DFT results

formula  space group  functional  result
NaAlMo2O8  P-3m1  DFT-r2SCAN  mh (∥ ab) 1.9 m₀
Ba4Ag2Mn2O17As4  P1, #1  r2SCAN+U  valence-band hole effective mass at an angle of 10° to a 2.3 m₀; hole mass mh at 10° off the b-axis 3.4 m₀
TiAg2CaS4  I-42m, #121  DFT-r2SCAN  mh (∥ ab) 1.1 m₀; effective mass of holes in the c direction 1.2 m₀
CaNiO5As  P2_12_12_1, #19  r2SCAN+U  hole mass along the a-axis 2.2 m₀
CrAgF5  C2/m, #12  r2SCAN+U  hole effective mass along the b axis 3.8 m₀; valence-band hole effective mass at an angle of 2° to a 21 m₀
ScFeF5  P2_1/c, #14  r2SCAN+U  effective mass of holes in the c direction 22 m₀
UPa2Cs3As6  C2/m, #12  r2SCAN+rVV10  hole mass along the a-axis 1.4 m₀; hole effective mass along the b axis 1.8 m₀; effective mass of holes along c* 9.0 m₀
C9H18ClN  P2_1, #4  r2SCAN+rVV10  hole effective mass along the b axis 18 m₀
KNbO7Se2  Cmc2_1, #36  r2SCAN+rVV10  hole effective mass along the b axis 2.5 m₀; hole mass along the a-axis 3.0 m₀; effective mass of holes in the c direction 4.6 m₀
RbK2ZnH5  I4/mcm  DFT-r2SCAN  mh (∥ ab) 2.9 m₀; effective mass of holes in the c direction 0.91 m₀
K2TlRhBr6  R-3  r2SCAN+rVV10  mh (∥ ab) 5.4 m₀; effective mass of holes in the c direction 4.5 m₀
GaMgYS4  Imma, #74  DFT-r2SCAN  hole mass along the a-axis 0.85 m₀; effective mass of holes in the c direction 1.1 m₀; hole effective mass along the b axis 1.4 m₀
In2Ba3TeO9  P-3m1, #164  DFT-r2SCAN  mh (∥ ab) 2.1 m₀
ordered Cs0.5Li0.5AgBr2  I222, #23  r2SCAN+rVV10  hole effective mass along the b axis 0.65 m₀; hole mass along the a-axis 0.78 m₀; effective mass of holes in the c direction 1.0 m₀
RhTaS4  Pmn2_1, #31  r2SCAN+rVV10  hole mass along the a-axis 1.3 m₀; hole effective mass along the b axis 2.1 m₀; effective mass of holes in the c direction 7.3 m₀
PdMg2H4  C2/c, #15  DFT-r2SCAN  hole effective mass along the b axis 0.66 m₀; hole effective mass at 16° from the normal to the ab plane 0.82 m₀; valence-band hole effective mass at an angle of 16° to a 1.2 m₀